DFT results

Task: estimate the DFT-PBEsol result for TiSiC2 (P3m1).
Answer: isotropic shear modulus μ (Hill approximation) 77.74 GPa, polycrystalline Young's modulus (Hill) 203.8 GPa, stiffness matrix element C11 347.7 GPa, stiffness matrix element C12 133.2 GPa and stiffness matrix element C13 136.5 GPa